Computed values

[r2SCAN+rVV10] Sr2Ge2Sb in P4/mbm: E_hull = 127 meV atom⁻¹, atomization energy per atom = 3.67 eV per atom, D(E_F) = 0.25 per eV per atom, unrenormalized Sommerfeld coefficient γ_0 = 2.95 mJ/(mol K²), volumetric mass density = 5.32 g/cc, DFT+SOC formation energy = -0.706 eV per atom
[PBEsol+DMFT] VRu4Si3 in P4/mmm: Sommerfeld coefficient γ = 21.976 mJ/(mol K²)
[DFT (r2SCAN)] CaIrSiN in P4/nmm: E_hull = 0.0 meV atom⁻¹, atomization energy per atom = 5.83 eV per atom, D(E_F) = 0.14 per eV per atom, unrenormalized Sommerfeld coefficient γ_0 = 1.28 mJ/(mol K²), volumetric mass density = 7.18 g/cc, DFT+SOC formation energy = -1.159 eV per atom
[DFT (r2SCAN)] PbSiS4 in I-4: frequency of the lowest Γ-point optical mode (negative values denote imaginary frequencies) = 80.97 cm-1, direction-averaged CLTE at 300 K = 13.99 10⁻⁶/K, Gruneisen gamma at 300 K = 0.510, constant-pressure heat capacity (Cp) at 300 K = 131.34 J/(mol K), absolute entropy at 298.15 K = 187.44 J/(mol K)
[DFT (r2SCAN)] TaPd in P4/mmm: absolute entropy at 298.15 K = 75.10 J/(mol K)
[DFT (r2SCAN)] intermetallic CrPd2Cu in P4/mmm: E_hull = 0.0 meV atom⁻¹, atomization energy per atom = 4.04 eV per atom, D(E_F) = 0.60 per eV per atom, unrenormalized Sommerfeld coefficient γ_0 = 5.64 mJ/(mol K²), volumetric mass density = 9.74 g/cc
[DFT (r2SCAN)] strontium platinum gallium silicide SrPt2GaSi in P4/nmm: E_hull = 0.0 meV atom⁻¹, atomization energy per atom = 5.11 eV per atom, D(E_F) = 0.54 per eV per atom, unrenormalized Sommerfeld coefficient γ_0 = 6.40 mJ/(mol K²), volumetric mass density = 10.07 g/cc, DFT+SOC formation energy = -0.954 eV per atom
[DFT (r2SCAN)] sillenite Bi12SiO20: vibrational entropy at 50 K = 135 J/(mol K), vibrational entropy at 100 K = 333 J/(mol K), vibrational entropy at 200 K = 657 J/(mol K), vibrational entropy at 298 K = 908 J/(mol K), vibrational entropy at 600 K = 1419 J/(mol K), vibrational entropy at 1000 K = 1825 J/(mol K)